First-principles data

Sn(OH)Cl (C2/m), 119Sn Mössbauer spectrum; r2SCAN+rVV10; Sn isomer shift relative to CaSnO3 or SnO2 3.75 mm/s; Sn quadrupole splitting 1.44 mm/s; V_zz(Sn) -17.2 ×10²¹ V/m²; asymmetry parameter η of the Sn EFG tensor 0.28
rock-salt SrS(110), 10.6 Å film; DFT-r2SCAN; surface EA 1.78 eV
Zr2BCl2 (R-3m); r2SCAN+rVV10; Zr 4d PDOS at E_F (states/eV/Zr atom) 0.44; B 2p PDOS at E_F (states/eV/B atom) 0.12; Cl 3p PDOS at E_F (states/eV/Cl atom) 0.048
amorphous gallium-tellurium-selenium (7 at.% Ga, 78 at.% Te and 15 at.% Se); r2SCAN+rVV10 (remark: a learned potential made the glass); dens. 5.48 g/cc
Pd5Ge (C2/m), Ag_Pd center (next to 2 Ge and 9 Pd), 1 in 30; DFT-r2SCAN; density of states within about 0.4 eV of the Fermi energy 0.601 states/eV per atom
cubic spinel ZnIn2O4; DFT-PBEsol; linear birefringence (e-ray index minus o-ray index) 0.000
BeZnSe2 (P3m1), -1.5% uniaxial strain along [0001]; DFT-HSE06; theoretical smallest valence-to-conduction band gap at the same k-point 3.505 eV
VPtGe (P21/m); rMS-RPBEl (remark: doubtful: it includes the strain energy of another functional's geometry); ΔE_f -0.51 eV/atom